{"formula": "ordered Sr0.5Ca0.5N", "sg": "C2/m, No. 12", "case": "(31-1)-oriented surface, top layer Ca, then Sr2N4, from the bulk band edges", "xc": "HSE06 hybrid DFT", "CBM depth below vacuum [eV]": 1.75}
{"formula": "B-type aluminum metaphosphate", "sg": "P21/c, No. 14", "case": "(011)-oriented surface, top layer AlO3, then P, from the bulk band edges", "xc": "r2SCAN meta-GGA", "CBM depth below vacuum [eV]": 1.77}
{"formula": "C21H13CdNO4", "sg": "P-1", "case": "(1-10) surface, ending in O (out of O2H) over 2 H, CH, OH (out of O2H) and H, from the bulk band edges", "xc": "r²SCAN+rVV10", "CBM depth below vacuum [eV]": 3.61}
{"formula": "monoclinic hafnium molybdate", "sg": "C2/c, No. 15", "case": "(110)-oriented surface, top layer O, then a half layer of Mo, O, O, 2 O and MoO, from the bulk band edges", "xc": "HSE06 hybrid DFT", "CBM depth below vacuum [eV]": 6.35}
{"formula": "La3SbO7", "sg": "Cmcm", "case": "(100) surface, ending in La over 3 O, from the bulk band edges", "xc": "r2SCAN meta-GGA", "CBM depth below vacuum [eV]": -0.60}
{"formula": "CrBr2 (chromium(II) bromide)", "sg": "P42/mnm, No. 136", "case": "(001)-oriented surface, 3.7 Å thick film", "xc": "r²SCAN+SOC", "CBM depth below vacuum [eV]": 5.08}
{"formula": "Ca2ZnN2", "sg": "I4/mmm", "case": "(001) surface, ending in Ca over N, from the bulk band edges", "xc": "r2SCAN meta-GGA", "CBM depth below vacuum [eV]": 0.99}
{"formula": "PdAu2F8", "sg": "P21/c", "case": "(10-1) surface, ending in F over AuF2 (out of AuF3), F (out of AuF3) and Pd, from the bulk band edges", "xc": "HSE06 hybrid DFT", "CBM depth below vacuum [eV]": 5.95}